Computed values

Pb2CdBeSe4 (P3m1) by HSE06 → unit cell volume 239.1 Å³, number of atoms in the cell 8
Al3AsSb2 (I-4m2) by PBEsol+D3(BJ) → unit cell volume 314.4 Å³, number of atoms in the cell 12
TiNb2Mo3 (Cmmm) by PET-OMat-S (machine-learned potential) → conventional cell volume (Z = 2) 199.4 Å³, volume per atom 16.61 Å³
cinnabar (mercuric sulfide) by BLYP → unit cell volume (6 atoms) 160.2 Å³, volume per atom 26.70 Å³
Sc2Te (P4/nmm) by AM05 → cell volume V 147.8 Å³, number of atoms in the cell 6
Ag3Cu2Al3 (R3m) by PET-MAD-S 1.6 (machine-learned potential) → unit cell volume (hexagonal axes) 368.8 Å³, number of formula units Z 3
ZrIrPb (P-62m) by r2SCAN → volume of the conventional unit cell (Z = 3) 180.8 Å³, volume per atom 20.09 Å³
Al4GeO8 (C2/m) by r2SCAN → unit cell volume 256.9 Å³, number of formula units Z 2
NaZr3P4 (R-3m) by r2SCAN → volume of the unit cell (hexagonal axes) 481.0 Å³, number of formula units Z 3
SrCu2O2 (I4_1/amd) by optB86b-vdW → conventional cell volume (20 atoms) 292.2 Å³
Li2Co3B2 (Pbam) by PBE → cell volume (Z = 2) 127.4 Å³
In2Ga5As7 (R3m) by r2SCAN → unit cell volume (hexagonal axes) 1023 Å³, number of formula units Z 3, volume per atom 24.36 Å³
MgO (Fm-3m) by PW91 → cell volume V 78.29 Å³, number of atoms in the cell 8
ZnIn2GeN4 (Pc) by HSE06+D3 → cell volume V (Z = 2) 207.2 Å³, volume per atom 12.95 Å³
Co2NiAg (I4/mmm) by EAM (force field) → cell volume 103.0 Å³, number of formula units Z 2, volume per atom 12.87 Å³
TiPt2Al (Fm-3m) by PET-OMat-S (machine-learned potential) → conventional cell volume (16 atoms) 247.0 Å³
CsHgSb (P63/mmc) by r2SCAN → unit cell volume (6 atoms) 245.1 Å³, volume per atom 40.84 Å³
BaCaSbBr (R-3m) by PET-OMat-S (machine-learned potential) → cell volume V (hexagonal axes) 947.6 Å³, number of atoms in the cell 24
Ba2PbO3 (P2_1/c) by r2SCAN → cell volume V 505.0 Å³, number of atoms in the cell 24
Mg2Ni3O8 (C2/m) by r²SCAN+U → unit-cell volume 250.4 Å³, number of formula units Z 2
La4YAu5 (P4/mmm) by SevenNet-0 (machine-learned potential) → cell volume 263.0 Å³, number of atoms in the cell 10
Tl2KVF6 (Fm-3m) by SevenNet-0 (machine-learned potential) → cell volume V (Z = 4) 735.9 Å³
ZrGe3Si2N8 (C2) by PBEsol → volume of the conventional unit cell (28 atoms) 313.7 Å³
MgCdHg2S4 (Pm) by r²SCAN+D3(BJ)-ATM → unit-cell volume 197.5 Å³, number of atoms in the cell 8
NiAs-type PtSn (P6_3/mmc) by HSE06 → cell volume (Z = 2) 80.63 Å³
LuMnRuGe2 (I-4m2) by PBEsol → cell volume V 164.3 Å³, number of atoms in the cell 10, volume per atom 16.43 Å³
Mn5Fe (Cmmm) by MEAM (force field) → cell volume V (12 atoms) 148.4 Å³
strontium manganite (R-3c) by PET-OMat-S (machine-learned potential) (remark: not the ground state) → conventional cell volume (hexagonal axes, 30 atoms) 349.9 Å³, volume per atom 11.66 Å³
KSe8 (I-4m2) by MS-B86bl (remark: doubtful: it relaxed to a cell whose proportions differ from the given one's by over 8%) → unit cell volume (18 atoms) 774.0 Å³
Ag4Se (I4/m) by r²SCAN+rVV10 → volume of the conventional unit cell 179.4 Å³, number of atoms in the cell 10, volume per atom 17.94 Å³
Ba2CuO2Br (R-3m) by HSE06 → unit cell volume (hexagonal axes, Z = 3) 470.7 Å³, volume per atom 26.15 Å³
Mg4La2PtCu (Amm2) by PBEsol → cell volume 363.4 Å³, number of formula units Z 2, volume per atom 22.71 Å³